At the r2SCAN level, Sn3Ir4MgLa2 (space group P-4m2) shows a first-neighbor distance r(Ir–Sn) of 2.62 Å, a first-neighbor distance r(Mg–Ir) of 2.69 Å and a first-neighbor distance r(La–Ir) of 3.34 Å.

According to r²SCAN+rVV10, PaBeCsS4 (space group P2_1/m) has a first-neighbor distance r(Be–S) of 2.08 Å, a first-neighbor distance r(Pa–S) of 2.60 Å and a first-neighbor distance r(Cs–S) of 3.36 Å.

At the r2SCAN level, La8CoRuPd2 (space group P2/m) shows a first-neighbor distance r(La–Co) of 2.60 Å, a first-neighbor distance r(La–Ru) of 2.79 Å and a first-neighbor distance r(La–Pd) of 2.94 Å.

At the r2SCAN level, NiGe4 (space group I4/mmm) shows a first-neighbor distance r(Ni–Ge) of 2.46 Å.